Within r2SCAN meta-GGA, orthorhombic cuprous sulfide [No. 62] is found to have a stiffness matrix element C44 of 21.0 GPa, a stiffness matrix element C55 of 16.1 GPa and a stiffness matrix element C66 of 7.7 GPa.
Y6MgZn [I4/mmm] was studied in r2SCAN meta-GGA, where its mean Y Bader volume equals 27.5 Å^3, its mean Mg Bader volume equals 28.0 Å^3 and its mean Zn Bader volume equals 34.5 Å^3.
orthorhombic Ni2VBO6 [No. 62] was studied in r²SCAN+U, where its energy above the hull (EAH) equals 6 meV/atom and its ρ equals 5.00 g cm⁻³.
Within HSE06 with spin–orbit coupling, electrons in Mg4Nb2O9 [P-3c1] is found to have a thermoelectric power (TEP) at 600 K with doping of 1e+18 per cubic centimetre of -646 μV K⁻¹, a thermoelectric power (TEP) at 600 K with doping of 1e+19 per cubic centimetre of -448 μV K⁻¹ and a thermoelectric power (TEP) at 600 K with doping of 1e+20 per cubic centimetre of -255 μV K⁻¹.
mixed-valence perovskite CsAuI3 was studied in r²SCAN+rVV10, where its max. phonon frequency equals 193 1/cm, its highest long-wavelength LO phonon frequency ωLO equals 193 1/cm, its phonon band center equals 68 1/cm, its Debye temperature from the mean lattice vibrational frequency equals 131 K, its maximum phonon gap equals 19 1/cm and its zero-point energy (ZPE) equals 12.7 meV/atom.
Within r²SCAN+rVV10 with HSE06 band edges, the orthorhombic SrCaGe(100)/rhombohedral CdCl2(0001) heterojunction is found to have a band offset VBM(SrCaGe) − VBM(CdCl2) of 4.69 eV and a band offset CBM(SrCaGe) − CBM(CdCl2) of 0.682 eV.
orthorhombic W6Mo2Cr [No. 69] was studied in r2SCAN meta-GGA, where its real part of the dielectric constant at a wavelength of 633 nm equals 2.7 and its imaginary relative permittivity (2nk) at 633 nm equals 27.
Within r2SCAN meta-GGA, monoclinic La2PtZnIn [No. 11] is found to have a Zn 3d orbital occupancy per atom of 9.9, a Zn 3d-band center vs. EF (occupied states) of -7.26 eV, an In 5s orbital occupancy per atom of 1.3, an In 5s-band center vs. EF (occupied states) of -5.41 eV, an In 5p orbital occupancy per atom of 2.6 and an In 5p-band center vs. EF (occupied states) of -1.50 eV.
Within r2SCAN meta-GGA, monoclinic CuV(PO4)2 [No. 11] (absolute temperature 300 K) is found to have a median speed of the phonons responsible for heat conduction along the easiest heat-flow direction of 2.8 km/s and a median lifetime of phonons carrying heat along the best-conducting direction of 19 ps.
Within r2SCAN meta-GGA, rhombohedral La6RuRhPt2 [No. 146] is found to have a L* of 75, an a* of 1, a b* of 0.00 and a CIELAB chroma C* of 1.
Within HSE06 hybrid DFT, orthorhombic DyPdAs [No. 62] (remark: 4f levels left out) is found to have a theoretical band gap of 0.00 eV.
Ga0.125In0.875As/Al0.5In0.5As on In0.375Al0.625As(001) was studied in HSE06 with spin–orbit coupling, where its band offset CBM(In0.5Al0.5As) − CBM(In0.875Ga0.125As) equals 0.699 eV, its band offset VBM(In0.875Ga0.125As) − VBM(In0.5Al0.5As) equals 0.394 eV, its theoretical energy gap of Ga0.125In0.875As equals 0.376 eV and its theoretical energy gap of Al0.5In0.5As equals 1.47 eV.
Pnma MoGe2(001) on 6H SiC(0001)B was studied in r²SCAN+rVV10 (remark: this method failed a lab check: work of separation), where its separation work equals 3.27 J m-2.
Within HSE06 hybrid DFT, Rb2Na3InBr6 [C2/m] is found to have a theoretical smallest direct band-gap energy Eg,dir of 3.90 eV and a theoretical band gap in the presence of spin-orbit coupling of 3.63 eV.
Within HSE06 hybrid DFT, triclinic ZrCuGaSn [No. 2] is found to have a volume of 17.9 A^3/atom.
Within r2SCAN meta-GGA, a (112)-oriented tetragonal Ti2Ni2GaSb surface [No. 122] (terminated by Ti over Ti and 2 Ni, from the bulk band edges) is found to have an E_vac − E_VBM of 3.80 eV.
monoclinic ordered Ga0.25Al0.75P0.75Sb0.25 [No. 8] was studied in DFT (PBEsol), where its isotropic shear modulus μ (Hill approximation) equals 39.47 GPa, its Young's modulus (Voigt–Reuss–Hill average) equals 100.5 GPa, its Poisson's ratio νH in the Hill approximation equals 0.272, its HV (empirical estimate) equals 5.960 GPa and its vL (polycrystal) equals 6.096 km/s.
Within r²SCAN+rVV10, Ac2CoSi [P-6m2] is found to have a formation energy per atom of -0.34 eV per atom.
Within HSE06 hybrid DFT, In3Al3Sb2As4 [P3m1] (-2% biaxial strain in the (11-20) plane) is found to have an εzz (z normal to the (11-20) plane) of 1.376 %.
Within HSE06 hybrid DFT, monoclinic NaInP2O7 [No. 14] is found to have a theoretical band gap of 5.94 eV.
Within DFT (PBEsol), orthorhombic ordered Ga0.4Al0.6As0.6Sb0.4 [No. 44] (remark: doubtful) is found to have an ε(0) of 14.5.
Within r2SCAN meta-GGA, monoclinic lanthanum diarsenide [No. 9] is found to have an electron effective mass of 0.59 m₀.
Within HSE06+D3, chalcopyrite copper gallium ditelluride [No. 122] is found to have a theoretical band gap of 1.58 eV. In the lab, CuGaTe2 (I-42d) shows a band gap of 1.23 eV (chalcopyrite).
monoclinic Mn3CoAs4 [No. 10] was studied in r2SCAN meta-GGA, where its magnetic moment per atom equals 1.48 Bohr magnetons per atom.